DFT results

Calculations on In4MgTe8Y3 (space group R-3m, No. 166) with r2SCAN+rVV10 yield a mean Bader basin volume (Y) of 16.6 Å³, a mean Bader basin volume (Mg) of 7.2 Å³, a mean Bader basin volume (In) of 27.4 Å³ and a mean Bader basin volume (Te) of 42.9 Å³. With r2SCAN, we obtain for Ag2La2O2SSe (space group P4mm, No. 99) a mean Bader basin volume (Ag) of 18.8 Å³, a mean Bader basin volume (La) of 19.6 Å³, a mean Bader basin volume (O) of 13.2 Å³, a mean Bader basin volume (Se) of 27.9 Å³ and a mean Bader basin volume (S) of 24.5 Å³.